According to r2SCAN, Ga2Ir4WMo in P4/mmm has a volume of 14.4 Å³ per atom.
At the r2SCAN level, Hf3InN5 in C2/m shows a volume of 13.1 Å³ per atom.